Calculated properties

1. Co2Ga in I4/mmm: r2SCAN + spin-orbit coupling orbital moment of Co for a-axis magnetisation 0.060 μ_B
2. NbCoCuAl in F-43m: r2SCAN + spin-orbit coupling orbital magnetic moment of niobium with spins along [110] 0.001 μ_B
3. MoGa2MnO6 in C2/c: r2SCAN + spin-orbit coupling orbital moment per Mo atom for M ∥ [0.29 0 1] -0.123 μ_B, μ_orb of Mo (spins ∥ b) -0.071 μ_B
4. Sn2MnI6 in P-31m: r2SCAN + spin-orbit coupling orbital moment per Mn atom for M ∥ [0 1 0.13] 0.020 μ_B
5. Ni5Pt2Cu in I4/mmm: r2SCAN + spin-orbit coupling m_L(Cu) with spins along the c direction 0.005 μ_B, orbital magnetic moment of copper with spins along [110] 0.005 μ_B
6. Pt6NiSc in P4/mmm: r2SCAN + spin-orbit coupling μ_orb of Ni (spins ∥ b) 0.048 μ_B, orbital moment of Ni for a-axis magnetisation 0.066 μ_B
7. PtPdNi4 in C2/m: r2SCAN + spin-orbit coupling μ_orb of Pt (spins ∥ b) 0.107 μ_B
8. Zn3Co4Ta in I4/mmm: r2SCAN + spin-orbit coupling orbital magnetic moment of cobalt with spins along [1 −1 0] 0.064 μ_B, m_L(Co) with spins along the c direction 0.056 μ_B
9. orthorhombic NiMnSi: r2SCAN + spin-orbit coupling μ_orb of Ni (spins ∥ b) 0.008 μ_B, orbital moment of Ni for a-axis magnetisation 0.006 μ_B
10. Co3PtAl4 in P4/mmm: r2SCAN + spin-orbit coupling m_L(Pt) with spins along the c direction 0.022 μ_B, orbital moment of Pt for a-axis magnetisation -0.001 μ_B
11. K2MnF5·H2O in P2_1/m: r2SCAN + spin-orbit coupling μ_orb of Mn (spins ∥ b) -0.025 μ_B
12. PdNi8Y3 in R3m: r2SCAN + spin-orbit coupling m_L(Pd) with spins along the c direction 0.004 μ_B, orbital moment of Pd for a-axis magnetisation 0.005 μ_B
13. manganese(III) orthophosphate (MnPO4) in P-1: r2SCAN + spin-orbit coupling orbital moment per Mn atom for M ∥ [1 0.68 −0.28] -0.026 μ_B
14. PdCo2 in Fd-3m: r2SCAN + spin-orbit coupling orbital moment of Co for a-axis magnetisation 0.064 μ_B, orbital moment of Pd for a-axis magnetisation 0.025 μ_B
15. Pd3TiLa2Sb4 in P-4m2: r2SCAN + spin-orbit coupling m_L(Ti) with spins along the c direction -0.013 μ_B
16. CrInMnO4 in Imma: r2SCAN + spin-orbit coupling orbital moment of Cr for a-axis magnetisation -0.025 μ_B
17. PtNi15Ge4 in P4/mmm: r2SCAN + spin-orbit coupling orbital moment of Pt for a-axis magnetisation 0.167 μ_B
18. InV6Si in Pm-3: r2SCAN + spin-orbit coupling μ_orb of V (spins ∥ b) -0.010 μ_B, m_L(V) with spins along the c direction -0.009 μ_B
19. LiFeN in Pnma: r2SCAN + spin-orbit coupling μ_orb of Fe (spins ∥ b) 0.035 μ_B, m_L(Fe) with spins along the c direction 0.028 μ_B
20. SrCoNi2 in R-3m: r2SCAN + spin-orbit coupling m_L(Ni) with spins along the c direction 0.035 μ_B, orbital moment of Co for a-axis magnetisation 0.076 μ_B, orbital moment of Ni for a-axis magnetisation 0.041 μ_B
21. manganese(IV) oxide (MnO2) in R-3m: r2SCAN + spin-orbit coupling m_L(O) with spins along the c direction 0.002 μ_B, orbital moment of O for a-axis magnetisation 0.002 μ_B
22. Ni3CoZr2Si4 in P-4m2: r2SCAN + spin-orbit coupling m_L(Co) with spins along the c direction 0.040 μ_B
23. Ba3Mn2TiO9 in P63/mmc: r2SCAN + spin-orbit coupling m_L(Mn) with spins along the c direction -0.013 μ_B
24. VZrCuS4 in Imma: r2SCAN + spin-orbit coupling μ_orb of Cu (spins ∥ b) 0.005 μ_B, μ_orb of V (spins ∥ b) -0.029 μ_B, m_L(Cu) with spins along the c direction 0.009 μ_B, m_L(V) with spins along the c direction -0.034 μ_B